Computed values

| Formula | Symmetry | Theory | Result |
|---|---|---|---|
| In3Sb5O12 | I-43m, no. 217 | r2SCAN meta-GGA | elastic constant (C11) 146 GPa; elastic constant (C12) 47.4 GPa; elastic constant (C44) 29.1 GPa |
| CuRuCoTa | Pmmm, no. 47 | r2SCAN meta-GGA | elastic constant (C44) 145 GPa; elastic constant (C55) 163 GPa; elastic constant (C66) 129 GPa |
| SrInBF6 | P1, no. 1 | r²SCAN+rVV10 | elastic constant (C45) -3.5 GPa; elastic constant (C46) 0.8 GPa; elastic constant (C56) 2.2 GPa |
| W3Ca2O8 | Cm, no. 8 | r²SCAN+U | elastic constant (C11) 220 GPa; elastic constant (C12) 73.2 GPa; elastic constant (C13) 104 GPa; elastic constant (C22) 265 GPa; elastic constant (C23) 104 GPa; elastic constant (C33) 299 GPa |
| Zr2BN | Cmcm, no. 63 | r2SCAN meta-GGA | elastic constant (C44) 133 GPa; elastic constant (C55) 188 GPa; elastic constant (C66) 121 GPa |
| Pt2Rh3V3 | Pmmm, no. 47 | r2SCAN meta-GGA | elastic constant (C11) 397 GPa; elastic constant (C12) 159 GPa; elastic constant (C13) 152 GPa; elastic constant (C22) 333 GPa; elastic constant (C23) 164 GPa; elastic constant (C33) 319 GPa |
| AlLa2P3 | C2/c, no. 15 | r2SCAN meta-GGA | elastic constant (C44) 48.5 GPa; elastic constant (C55) 38.4 GPa; elastic constant (C66) 26.1 GPa; elastic constant (C15) -5.1 GPa; elastic constant (C25) -1.8 GPa; elastic constant (C35) -1.6 GPa |
| InMgF5 | C2/c, no. 15 | r2SCAN meta-GGA | elastic constant (C46) -6.5 GPa |
| SrS2O6 | R3, no. 146 | r²SCAN+rVV10 | elastic constant (C11) 31.6 GPa; elastic constant (C12) 21.3 GPa; elastic constant (C13) -1.5 GPa; elastic constant (C33) 14.9 GPa; elastic constant (C44) 2.2 GPa; elastic constant (C14) -1.2 GPa |
| Ti4Ca4GeSi3O20 | P1, no. 1 | r2SCAN meta-GGA | elastic constant (C24) 1.7 GPa; elastic constant (C25) 0.6 GPa; elastic constant (C26) -4.8 GPa; elastic constant (C34) 0.3 GPa; elastic constant (C35) 0.3 GPa; elastic constant (C36) 10.6 GPa |
| Ca2Zn4InGe3 | P-4m2 | r2SCAN meta-GGA | elastic constant (C11) 108 GPa; elastic constant (C12) 46.9 GPa; elastic constant (C13) 35.4 GPa; elastic constant (C33) 142 GPa; elastic constant (C44) 27.2 GPa; elastic constant (C66) 30.6 GPa |
| C16H36Ag2N4O5 | C2, no. 5 | r²SCAN+rVV10 | elastic constant (C11) 31.6 GPa; elastic constant (C12) 10.5 GPa; elastic constant (C13) 12.2 GPa; elastic constant (C22) 19.6 GPa; elastic constant (C23) 8.9 GPa; elastic constant (C33) 16.1 GPa |